Compound  Symmetry  Functional  Electrons per atom (filled shells, Ga 4p)  Band centre from the Fermi level (filled shells, Ga 4p) [eV]  Electrons per atom (filled shells, Ge 4s)  Band centre from the Fermi level (filled shells, Ge 4s) [eV]  Electrons per atom (filled shells, Ge 4p)  Band centre from the Fermi level (filled shells, Ge 4p) [eV]
Y3AgGa3Ge2  P-62m  r2SCAN  2.2  -3.44  1.3  -8.98  2.9  -3.06